Computed values

r²SCAN predicts that ordered LaP0.25Sb0.25As0.5 (Cmmm) (-0.75% biaxial strain in the (001) plane) has a longest Sb–neighbour distance in the first coordination sphere of 3.205 angstrom and a relative change in the (001) interplanar spacing of 0.538 %.
HSE predicts that AgCaSb (Pnma) (+0.5% biaxial strain in the (001) plane) has a longest Sb–neighbour distance in the first coordination sphere of 3.307 angstrom and a relative change in the (001) interplanar spacing of -0.406 %.